[r2SCAN] Zn3IrTi4 (P4/mmm): ρλ along the worst axis = 55.5 ×10⁻¹⁶ Ω m²